Calculated properties

At the HSEsol level, Ge15Si3Se28S8 (#25) shows a unit cell volume (54 atoms) of 1332 Å³ and a volume per atom of 24.66 Å³. At the DFT (r2SCAN) level, MoMn2O4 (#227) shows a unit cell volume (Z = 8) of 665.8 Å³. According to hybrid DFT (HSE06), NiCaSi2 (#63) has a unit cell volume of 276.6 Å³ and a number of formula units Z of 4. According to DFT (r2SCAN), Au3GaSn (C2/m) has a unit cell volume (Z = 4) of 403.8 Å³. At the optPBE-vdW level, TaBiO4 (#13) shows a unit cell volume (12 atoms) of 165.8 Å³. According to TPSS, PdSr2Se3 (#71) has a unit cell volume (12 atoms) of 328.5 Å³ and a volume per atom of 27.37 Å³. At the DFT (r2SCAN) level, Zn6Se2TeS3 (#1) shows a unit cell volume (Z = 1) of 263.6 Å³ and a volume per atom of 21.97 Å³. According to DFT-PBEsol, rock-salt TaC (Fm-3m) has a unit cell volume of 87.75 Å³ and a number of atoms in the cell of 8.